DFT results

orthorhombic Ba₂Rh₂Cu intermetallic in #71; r²SCAN; elastic constant C44 12.4 GPa; elastic constant C55 6.1 GPa; elastic constant C66 18.5 GPa
hexagonal zirconium aluminum carbide Zr₅Al₃C in #193; r²SCAN; elastic constant C11 223 GPa; elastic constant C12 71.3 GPa; elastic constant C13 63.3 GPa; elastic constant C33 156 GPa; elastic constant C44 67.4 GPa
tetragonal uranium platinum carbide U₂PtC₂ in #139; r²SCAN; elastic constant C11 231 GPa; elastic constant C12 123 GPa; elastic constant C13 89.2 GPa; elastic constant C33 380 GPa; elastic constant C44 56.1 GPa; elastic constant C66 72.5 GPa
orthorhombic La₅P₄Se in #71; r2SCAN+rVV10; elastic constant C11 138 GPa; elastic constant C12 27.0 GPa; elastic constant C13 70.2 GPa; elastic constant C22 182 GPa; elastic constant C23 27.3 GPa; elastic constant C33 136 GPa
trigonal ordered Hf₀.₅Ti₁.₅C in #164; r²SCAN; elastic constant C11 345 GPa; elastic constant C12 63.3 GPa; elastic constant C13 51.1 GPa; elastic constant C33 269 GPa; elastic constant C44 15.4 GPa; elastic constant C14 34.6 GPa
Y3BS6 in Cmc21; r²SCAN; elastic constant C44 21.6 GPa; elastic constant C55 29.7 GPa; elastic constant C66 29.3 GPa
orthorhombic gold tin antimonide Au₄SnSb₃ in #44; r²SCAN; elastic constant C11 115 GPa; elastic constant C12 67.4 GPa; elastic constant C13 81.7 GPa; elastic constant C22 157 GPa; elastic constant C23 67.5 GPa; elastic constant C33 117 GPa
cubic rhodium palladium silicide RhPdSi in #216; r²SCAN; elastic constant C11 370 GPa; elastic constant C12 120 GPa; elastic constant C44 43.8 GPa